Calculated properties

PET-MAD-S 1.6 (machine-learned potential) predicts that rhombohedral PbSnSSe in R3m, #160 has a unit cell volume (hexagonal axes) of 325.2 Å³ and a number of formula units Z of 3.
MACE-MPA-0 (machine-learned potential) gives Ta3SbO10 in Pm a unit cell volume of 238.9 Å³, a number of atoms in the cell of 14 and a volume per atom of 17.07 Å³.
DFT-PBE gives hcp Au in P63/mmc a unit cell volume of 36.02 Å³, a number of atoms in the cell of 2 and a volume per atom of 18.01 Å³.
DFT-r2SCAN gives orthorhombic ScSBr in Cmcm, #63 a unit cell volume (12 atoms) of 349.8 Å³.
DFT-PBEsol predicts that monoclinic HfPd5 in P2/m, #10 has a unit cell volume (6 atoms) of 91.35 Å³.
r²SCAN+D4 predicts that trigonal CdSbAs in P3m1, #156 has a unit cell volume of 73.56 Å³, a number of formula units Z of 1 and a volume per atom of 24.52 Å³.
MS-B86bl gives Ta7W in P-4m2 a unit cell volume of 143.4 Å³ and a number of atoms in the cell of 8.
DFT-r2SCAN predicts that InYTe2 in Cccm has a unit cell volume (Z = 4) of 502.2 Å³ and a volume per atom of 31.39 Å³.
SevenNet-0 (machine-learned potential) predicts that rhombohedral InBPSb in R3m, #160 (remark: doubtful: it relaxed to a cell whose proportions differ from the given one's by over 8%) has a unit cell volume (hexagonal axes) of 517.8 Å³ and a number of formula units Z of 6.
DFT-r2SCAN gives InGa3Al2P3Sb2As in P1 a unit cell volume of 291.4 Å³ and a number of atoms in the cell of 12.
DFT-r2SCAN gives cubic VFe3 in Fm-3m, #225 a unit cell volume (Z = 4) of 193.4 Å³ and a volume per atom of 12.09 Å³.
DFT-PBEsol predicts that BaSrHgBi2 in Ima2 has a unit cell volume of 734.2 Å³ and a number of formula units Z of 4.
rVV10 gives trigonal Hf2SnS2Se4 in P3m1, #156 a unit cell volume (Z = 1) of 226.1 Å³ and a volume per atom of 25.12 Å³.
MACE-MPA-0 (machine-learned potential) predicts that orthorhombic BeZn3S4 in Fmm2, #42 has a unit cell volume of 595.8 Å³, a number of atoms in the cell of 32 and a volume per atom of 18.62 Å³.
r²SCAN+rVV10 gives triclinic Ag2PbPuCl8 in P-1, #2 a unit cell volume of 326.9 Å³ and a number of atoms in the cell of 12.
DFT-PBEsol predicts that hexagonal Sc2InGaO6 in P-6m2, #187 has a unit cell volume of 119.7 Å³ and a number of formula units Z of 1.
MACE-MPA-0 (machine-learned potential) predicts that monoclinic potassium bisulfide (KHS) in P2_1/m, #11 has a unit cell volume (6 atoms) of 145.3 Å³.
DFT-r2SCAN predicts that monoclinic Na3IrF6 in P2_1/c, #14 has a unit cell volume of 253.4 Å³ and a number of formula units Z of 2.
PET-MAD-S 1.6+D3(BJ) (machine-learned potential) gives cubic Fr2TlInI6 in Fm-3m, #225 a unit cell volume (40 atoms) of 1860 Å³ and a volume per atom of 46.49 Å³.
DFT-HSE06 predicts that triclinic In2GaAs2Sb in P1, #1 has a unit cell volume of 170.2 Å³ and a number of formula units Z of 1.
SCAN gives Ca2BiTaO6 in C2/m a unit cell volume of 277.6 Å³, a number of atoms in the cell of 20 and a volume per atom of 13.88 Å³.
DFT-r2SCAN gives monoclinic Y2IrGe in P2_1/m, #11 a unit cell volume of 179.4 Å³ and a number of formula units Z of 2.
r²SCAN+rVV10 gives monoclinic Bi3TeS6 in P2_1/m, #11 a unit cell volume (20 atoms) of 517.6 Å³.
DFT-PBEsol gives orthorhombic Cs2Ca2Br5Cl in Amm2, #38 a unit cell volume of 693.1 Å³, a number of formula units Z of 2 and a volume per atom of 34.65 Å³.
DFT-PBEsol predicts that tetragonal Sr2CuInO3Te in P4/nmm, #129 has a unit cell volume (16 atoms) of 281.5 Å³.
DFT-PBEsol gives orthorhombic Cu2Se3 in Immm, #71 a unit cell volume of 189.0 Å³ and a number of formula units Z of 2.
r²SCAN+rVV10 gives rhombohedral InSCl in R3m, #160 a unit cell volume (hexagonal axes) of 221.0 Å³ and a number of formula units Z of 3.
PET-OMat-S (machine-learned potential) predicts that ordered Hf0.5Zr0.5O2 in Pc, #7 has a unit cell volume (12 atoms) of 137.0 Å³.
PET-OMAD-S (machine-learned potential) predicts that hexagonal SrCu2Al3 in P6/mmm, #191 has a unit cell volume of 105.8 Å³, a number of formula units Z of 1 and a volume per atom of 17.63 Å³.
DFT-r2SCAN predicts that Li2SrCaSb2 in P-3m1 has a unit cell volume of 158.0 Å³, a number of formula units Z of 1 and a volume per atom of 26.33 Å³.
rVV10 predicts that triclinic Se5S3 in P1, #1 has a unit cell volume (Z = 1) of 220.6 Å³ and a volume per atom of 27.57 Å³.
DFT-PBEsol predicts that rhombohedral Nb3MoO6 in R3, #146 has a unit cell volume (hexagonal axes, Z = 3) of 332.9 Å³ and a volume per atom of 11.10 Å³.